Compound & Symmetry & Theory & Result \\
\hline
tetragonal Cu$_{2}$GaAlS$_{4}$ & I$\bar{4}$, tetragonal & r²SCAN & Kurtz–Perry effective second-harmonic generation coefficient d$_{KP}$ 2.89 pm/V; max. d$_{SHG}$ (all polarizations parallel) 3.94 pm/V; Miller coefficient 0.016 pm/V \\
orthorhombic lithium orthotantalate (Li$_{3}$TaO$_{4}$) & Pmn2$_{1}$, orthorhombic & r²SCAN & Kurtz–Perry effective second-harmonic generation coefficient d$_{KP}$ 0.80 pm/V; max. d$_{SHG}$ (all polarizations parallel) 0.92 pm/V; Miller coefficient 0.103 pm/V \\
orthorhombic In$_{2}$Te$_{2}$S & Imm2, orthorhombic & r²SCAN & Kurtz–Perry effective second-harmonic generation coefficient d$_{KP}$ 56.5 pm/V; max. d$_{SHG}$ (all polarizations parallel) 89.9 pm/V; Miller coefficient 0.181 pm/V \\
Mg4P6N12Se & I-43m & r²SCAN & Kurtz–Perry effective second-harmonic generation coefficient d$_{KP}$ 2.25 pm/V; max. d$_{SHG}$ (all polarizations parallel) 3.08 pm/V; optical refractive index 1.937; Miller coefficient 0.108 pm/V \\
monoclinic BaSn$_{3}$S$_{4}$ & Pm, monoclinic & r²SCAN & Kurtz–Perry effective second-harmonic generation coefficient d$_{KP}$ 33.0 pm/V; max. d$_{SHG}$ (all polarizations parallel) 52.4 pm/V; Miller coefficient 0.049 pm/V \\
tetragonal Ag$_{2}$BeSiTe$_{4}$ & I$\bar{4}$, tetragonal & r²SCAN & Kurtz–Perry effective second-harmonic generation coefficient d$_{KP}$ 78.5 pm/V; max. d$_{SHG}$ (all polarizations parallel) 107 pm/V; Miller coefficient 0.149 pm/V \\
FeP4 & C2221 & r²SCAN & Kurtz–Perry effective second-harmonic generation coefficient d$_{KP}$ 41.2 pm/V; max. d$_{SHG}$ (all polarizations parallel) 56.3 pm/V; Miller coefficient 0.010 pm/V \\
triclinic BaCu$_{2}$SiSeS$_{3}$ & P1, triclinic & r²SCAN & Kurtz–Perry effective second-harmonic generation coefficient d$_{KP}$ 13.1 pm/V; max. d$_{SHG}$ (all polarizations parallel) 23.4 pm/V; Miller coefficient 0.121 pm/V \\
rhombohedral BiMg$_{2}$GaO$_{6}$ & R3, rhombohedral & r²SCAN & Kurtz–Perry effective second-harmonic generation coefficient d$_{KP}$ 8.55 pm/V; max. d$_{SHG}$ (all polarizations parallel) 13.5 pm/V; Miller coefficient 0.184 pm/V \\
tetragonal Li$_{2}$SrGeS$_{4}$ & I$\bar{4}$2m, tetragonal & r²SCAN & Kurtz–Perry effective second-harmonic generation coefficient d$_{KP}$ 6.04 pm/V; max. d$_{SHG}$ (all polarizations parallel) 8.26 pm/V; Miller coefficient 0.136 pm/V \\
monoclinic Cd$_{2}$P$_{3}$I & C2/c, monoclinic & r²SCAN & Kurtz–Perry effective second-harmonic generation coefficient d$_{KP}$ 0.00 pm/V; max. d$_{SHG}$ (all polarizations parallel) 0.00 pm/V \\
melilite-type Nd$_{2}$Be$_{2}$SiO$_{7}$ & - & r²SCAN & Kurtz–Perry effective second-harmonic generation coefficient d$_{KP}$ 0.46 pm/V; max. d$_{SHG}$ (all polarizations parallel) 0.63 pm/V; Miller coefficient 0.030 pm/V \\
orthorhombic RbSb(SO$_{4}$)F$_{2}$ & Pna2$_{1}$, orthorhombic & r²SCAN & Kurtz–Perry effective second-harmonic generation coefficient d$_{KP}$ 0.44 pm/V; max. d$_{SHG}$ (all polarizations parallel) 0.77 pm/V; Miller coefficient 0.097 pm/V \\
orthorhombic CaMg$_{2}$MoN$_{4}$ & Pmn2$_{1}$, orthorhombic & r²SCAN & Kurtz–Perry effective second-harmonic generation coefficient d$_{KP}$ 4.67 pm/V; max. d$_{SHG}$ (all polarizations parallel) 6.26 pm/V; Miller coefficient 0.077 pm/V \\
hexagonal Ba$_{3}$(BO$_{3}$)(PO$_{4}$) & P6$_{3}$mc, hexagonal & r²SCAN & Kurtz–Perry effective second-harmonic generation coefficient d$_{KP}$ 0.63 pm/V; max. d$_{SHG}$ (all polarizations parallel) 0.75 pm/V; Miller coefficient 0.079 pm/V \\
monoclinic P$_{2}$Te$_{2}$O$_{9}$ & Cc, monoclinic & r²SCAN & Kurtz–Perry effective second-harmonic generation coefficient d$_{KP}$ 1.44 pm/V; max. d$_{SHG}$ (all polarizations parallel) 2.34 pm/V; Miller coefficient 0.077 pm/V \\